Calculated properties

Compound, Space group, Case, Theory, Remark, Result
thallium lutetium telluride TlLuTe₂, R3̄m, "hydrogen in an interstitial position, at the defect's most favorable μ limit", r2SCAN+rVV10 with HSE06 band edges, -, formation energy for EF in the middle of the band gap 1.14 eV
lanthanum aluminum oxide La₃AlO, P4/mmm, -, GGA-PBEsol, without LO-TO splitting, highest optical phonon frequency at Γ 349 cm^-1
C₁₃H₁₉AlCl₂N₂, C2/c, -, r2SCAN+rVV10, -, nitrogen electric field gradient (Vzz) 5.43 ×10²¹ V/m²; ηQ(N) 0.49; magnitude of the N quadrupole coupling constant 2.68 MHz; highest-frequency N NQR line 2.34 MHz; aluminum electric field gradient (Vzz) -1.94 ×10²¹ V/m²; ηQ(Al) 0.74
monoclinic aluminum niobate, C2/m, "aluminum vacancy, at the defect's most favorable μ limit", r2SCAN with HSE06 band edges, further charges may be stable, ΔEf(q = +2) with the Fermi energy at the VBM 3.08 eV; ΔEf(q = +1) with the Fermi energy at the VBM 4.33 eV; ΔEf(q = 0) with the Fermi energy at the VBM 6.37 eV; ΔEf(q = -1) with the Fermi energy at the VBM 7.96 eV; ΔEf(q = -2) with the Fermi energy at the VBM 9.82 eV; ΔEf(q = -3) with the Fermi energy at the VBM 12.23 eV
W3Ta, Pmm2, -, r2SCAN meta-GGA, doubtful, electronic DOS in a window of about ±0.2 eV centered on the Fermi energy 0.671 states/eV per atom
Sc-Pt-Al compound ScPt₃Al₂, P4/mmm, -, r2SCAN meta-GGA, -, V/N 15 Å^3/atom
lanthanum magnesium aluminum sulfide La₃MgAlS₇, P6₃, -, r2SCAN meta-GGA, signs depend on the cell's orientation, optical-phonon contribution to the Pockels tensor element r13 -1.93 pm/V; optical-phonon contribution to the Pockels tensor element r33 1.08 pm/V; optical-phonon contribution to the Pockels tensor element r51 -0.23 pm/V; optical-phonon contribution to the Pockels tensor element r41 -0.08 pm/V
Pm-3m NdCd(110) on Fm-3m NaI(100), -, -, r2SCAN+rVV10, this method failed a lab check: work of separation, work of separation 0.41 J/m²
Ca-Mg-Bi compound Ca₂MgBi₂, P2₁/c, -, r2SCAN+rVV10, -, V/N 31 Å^3/atom
neodymium oxybromide (001) on a cubic strontium zirconate (100) substrate, -, -, r2SCAN+rVV10, -, work of separation 0.463 J/m²; minimum distance across the interface d_min 3.10 Å; interface dipole Δ 0.418 eV
potassium (110) on a zirconium dihydride (101) substrate, -, -, r2SCAN+rVV10, -, work of separation 0.66 J/m²; minimum distance across the interface d_min 2.67 Å; work function of the film minus that of the substrate -1.39 eV
yttrium nickel platinum carbide Y₂NiPtC, P4/mmm, -, r2SCAN meta-GGA, -, interband part of Im ε(ω) at a photon energy of 3 eV 8.9; interband part of Im ε(ω) at a photon energy of 5 eV 7.4